Crystal & Space group & Method & Volume of the conventional unit cell (Z = 2) [Å³] \\
\hline
AgIn2AsSe2 & I-4m2, no. 119 & HSE06 & 340.1 \\